| formula | space group | case | method | remark | result | measured |
|---|---|---|---|---|---|---|
| Sc3FeAu2 | P4/mmm | - | r²SCAN | - | average Bader volume of Sc 11.2 Å3; average Bader volume of Fe 22.5 Å3; average Bader volume of Au 27.2 Å3 | - |
| Hf2N2S | P-3m1 | - | PBEsol | - | total energy with respect to the P63/mmc structure 17.69 meV/atom | - |
| defect chalcopyrite ZnAl2Se4 | - | nickel-on-zinc substitution (NiZn), in the growth that favours it most | r²SCAN with HSE06 band edges | - | E_form (E_F at midgap) 0.25 eV | - |
| BeSeO3·H2O | P212121 | small hole polaron | r²SCAN | - | energy gain upon self-trapping 0.72 eV; height of the level above the top of the valence band 1.86 eV; lattice deformation energy 1.14 eV; activation energy for hopping 0.22 eV | - |
| CsGdSeS | P-6m2 | - | r²SCAN+rVV10 | - | density of states effective mass for electrons 1.0 m_e; effective conduction band density of states (300 K) 2.5e+19 per cm³; ΔE to next CB (same spin) 0.00 eV; effective hole mass 1.2 m_e; hole density-of-states effective mass 3.4 m_e; valence-band effective DOS at 300 K 1.6e+20 per cm³ | - |
| YP5O14 | C2/c | N on O's site, site 8f at 0.24 0.24 0.64, in the growth that favours it most | r²SCAN with HSE06 band edges | further charges may be stable | defect formation energy at the valence band maximum (q = 0) 2.31 eV; defect formation energy at the valence band maximum (q = -1) 4.49 eV | - |
| Cs2NaCmAt6 | Fm-3m | - | r²SCAN+rVV10 | - | d_NN(Cm–At) 3.13 Å; shortest Na–At bond length 3.13 Å; shortest Cs–At bond length 4.43 Å | - |
| Ba2SrCu3O6 | C2/m | +2.4% biaxial strain in the (100) plane | PBEsol | doubtful: the average over energy may be far from the value at the Fermi level itself, and can even change the other way | near-Fermi-level density of states (DOS, window half-width ≈ 0.4 eV) 0.338 states/eV per atom | - |
| LaPtO3 | C2/m | - | r²SCAN | - | cohesive energy with SOC 5.70 eV/atom | - |
| benitoite-type BaSi4O9 | - | barium vacancy (VBa) | r²SCAN with HSE06 band edges | further charges may be stable | number of unpaired electrons (q = -1) 1; number of unpaired electrons (q = -2) 0.00 | - |
| CuFeAlO4 | P21 | - | r²SCAN+U shifted to the HSE06 gap | - | n_b(589 nm) 2.10; principal refractive index at 589 nm (axis inclined 10° to c) 2.14; index of refraction at 589 nm approximately perpendicular to the bc-plane 2.21 | - |
| MoRhIr2 | Ama2 | - | r²SCAN | metallic, and in good metals electrons carry most of the heat | Pugh ratio (K/G) 1.87; longitudinal wave speed c_L 5.88 km/s; transverse speed of sound 3.28 km/s; average sound velocity 3.65 km/s; Debye temperature θ_D 449 K; amorphous limit of the lattice thermal conductivity 1.2 W m⁻¹ K⁻¹ | - |
| Cd2Zn5S5Te2 | R3m | - | HSE06 | - | theoretical min. direct gap 1.028 eV; hole effective mass m_h* harmonically averaged over directions 0.332 m_e | - |
| Hf2PbC MAX phase | - | - | r²SCAN | - | bulk modulus B_0 134 GPa | - |
| C12H18Au2CuN6 | P21 | - | r²SCAN+rVV10 | - | E_form -0.01 eV/atom | - |
| Zr5Ge3 | P63/mcm | +1% biaxial strain in the (0001) plane | PET-MAD-S 1.6 (machine-learned potential) | - | total energy per atom referenced to zero strain 3.375 meV/atom; mean in-plane stress σ_∥ (positive = tensile) 2.668 GPa | - |
| ScVSi | P4/nmm | - | r²SCAN | - | reflectance trough wavelength 480 nm; reflectance at the local minimum of the reflection spectrum 50 % | - |
| NaCrSe2 | R-3m | at 600 K | r²SCAN | - | frequency below which phonons contribute 50% of κ_L 89 cm-1; frequency below which phonons contribute 90% of κ_L 152 cm-1 | - |
| InAsS3 | Pnma | - | r²SCAN+rVV10 | - | average Bader volume of In 14.8 Å3; average Bader volume of As 20.0 Å3; average Bader volume of S 26.9 Å3 | - |
| Co2Zr2TaN5 | P1 | - | r²SCAN | - | average volume per atom 11.7 Å^3/atom | - |
| wurtzite BeO | P63mc | - | r²SCAN | - | mean κ_lat (T = 300 K) 352.8 W m⁻¹ K⁻¹; κ_L perpendicular to c at 300 K 355.4 W m⁻¹ K⁻¹; lattice thermal conductivity in the c direction at 300 K 347.5 W m⁻¹ K⁻¹; average lattice thermal conductivity of the isotopically pure crystal at 300 K 360.9 W m⁻¹ K⁻¹ | thermal conductivity 2.72 W/(cm K) (alpha, 300 K), thermal conductivity 370 W/(m K) (bromellite, in the basal plane), thermal conductivity 250 W/(m K) (substrate) |
| Bi2Ge2Se5 | P-3m1 | electrons | HSE06 + SOC | - | thermopower S with 1e+19 carriers/cm³ at 900 K -175 μV K⁻¹; thermopower S with 1e+20 carriers/cm³ at 900 K -166 μV K⁻¹ | - |
| ScNiAlN (1 0 0) | P4/nmm | 8.3 Å film | HSE06 | - | WF 3.57 eV | - |
| Cu0.25Ag0.75AlTe2 | I-42d | random substitutional alloy | r²SCAN+rVV10 | - | mixing enthalpy 4.5 meV/atom; interaction parameter Ω 0.096 eV per shared site; crystal density 5.35 g/cc; volume in excess of the Vegard's law prediction -0.1 % | - |